SnBaN2 (P4/nmm) was studied in SevenNet-0 (machine-learned potential), where its heat of formation equals -0.26 eV/atom.

PtIrMoW (Pmmm) was studied in r²SCAN, where its heat of formation equals -0.28 eV/atom.

C6H9N3Se2 (P21) was studied in r2SCAN+D3(BJ), where its heat of formation equals -0.04 eV/atom.

Cr2YAs3 (P63/mmc) was studied in r2SCAN+rVV10, where its heat of formation equals -0.84 eV/atom.

Within SCAN, K2MgC2O6 (R-3m) is found to have a heat of formation of -2.10 eV/atom.

Within r²SCAN, Al2Mn5W (P4/mmm) is found to have a heat of formation of -0.14 eV/atom.

Cu2Au2TiO4 (P42/n) was studied in r2SCAN+U, where its heat of formation equals -1.14 eV/atom.

Within r²SCAN, Sn3Co2 (C2/m) is found to have a heat of formation of 0.21 eV/atom.